First-principles data

Calculations on trigonal GaPbIO<sub>6</sub> (P312, no. 149) with G0W0+BSE yield a lowest direct exciton binding energy of 0.533 eV, a photon energy of the first optically allowed exciton resonance of 4.291 eV and a n at 589 nm including e–h interaction of 2.014.

With HSE06, we obtain for rhombohedral Hf<sub>3</sub>N<sub>4</sub> (R-3m, no. 166) a calculated bandgap of 2.0 eV. In the lab, Hf3N4 (cubic (c-Hf3N4), I-43d) shows a band gap of 1.8 eV.

Calculations on tetragonal Zr<sub>3</sub>TiO<sub>8</sub> (I-42m, no. 121) with r²SCAN yield a calculated smallest direct gap of 3.99 eV.

With r2SCAN+U, we obtain for MgMnSi2O6 (C2/c) (at 300 K) a frequency below which phonons contribute 50% of κ<sub>L</sub> in 100 nm grains of 112 cm^-1 and a frequency below which phonons contribute 90% of κ<sub>L</sub> in 100 nm grains of 387 cm^-1.

Calculations on cubic DyPtSb (F-43m, no. 216) with r²SCAN (remark: 4f levels left out) yield a formation energy relative to the convex hull of 0.0 meV per atom, a density of 11.24 g/cm3 and a formation energy E<sub>f</sub> calculated with spin–orbit coupling (SOC) of -1.361 eV atom⁻¹.

With r2SCAN+U, we obtain for monoclinic CsRb<sub>2</sub>PuF<sub>6</sub> (P2<sub>1</sub>/c, no. 14) a NN Pu–F separation of 2.28 angstrom, a NN Rb–F separation of 2.77 angstrom and a NN Cs–F separation of 2.86 angstrom.

Calculations on V6O5F19 (P1) with r2SCAN+U+rVV10 yield an average Bader charge of V of 2.49 e, an average Bader charge of O of -0.79 e and an average Bader charge of F of -0.58 e.

With r²SCAN, we obtain for orthorhombic Ba<sub>2</sub>Cu<sub>5</sub>Zn<sub>5</sub> (Pmmm, no. 47) an average volume per atom of 18 Å^3/atom.